DFT results

At the DFT (PBEsol) level, Ge$_{2}$AlTaO$_{6}$ [Fm$\bar{3}$m, cubic] shows a unit cell volume (40 atoms) of 448.5 Å³ and a volume per atom of 11.21 Å³.
At the PET-OMat-S+D3(BJ) (machine-learned potential) level, Mg$_{6}$ZnS$_{7}$ [R$\bar{3}$m, rhombohedral] shows a unit cell volume (hexagonal axes, Z = 3) of 711.4 Å³.
According to r2SCAN meta-GGA, KAlBiH [P3m1, trigonal] has a unit cell volume (4 atoms) of 105.8 Å³.
According to DFT-LDA, ZrRhAs [F$\bar{4}$3m, cubic] has a unit cell volume of 215.5 Å³, a number of atoms in the cell of 12 and a volume per atom of 17.95 Å³.
According to PBE+D3(BJ), HfSSe [P63mc] has a unit cell volume of 136.4 Å³, a number of atoms in the cell of 6 and a volume per atom of 22.74 Å³.
At the BEEF-vdW level, LaIn$_{2}$BiTe$_{4}$ [P2/m, monoclinic] shows a unit cell volume (Z = 1) of 303.2 Å³.
At the r²SCAN+U level, Mo$_{4}$O$_{11}$ [Pmc2$_{1}$, orthorhombic] shows a unit cell volume (Z = 8) of 1864 Å³ and a volume per atom of 15.53 Å³.
At the r²SCAN+rVV10 level, RbGdIn$_{8}$Ga$_{2}$Te$_{12}$ [C2, monoclinic] shows a unit cell volume of 1574 Å³ and a number of formula units Z of 2.
According to HSE06 hybrid DFT, RuPb$_{2}$ [I4/mcm, tetragonal] has a unit cell volume of 256.7 Å³, a number of formula units Z of 4 and a volume per atom of 21.39 Å³.
At the r2SCAN meta-GGA level, CaLa$_{4}$Sn$_{15}$ [P4/mmm, tetragonal] shows a unit cell volume of 548.8 Å³ and a number of formula units Z of 1.
According to DFT (PBEsol), GeSb$_{2}$Te$_{4}$ [I$\bar{4}$m2, tetragonal] has a unit cell volume of 427.1 Å³ and a number of formula units Z of 2.
According to HISS, ordered LaRuSi$_{0.25}$Ge$_{0.75}$ [I4mm, tetragonal] has a unit cell volume of 527.7 Å³ and a number of atoms in the cell of 24.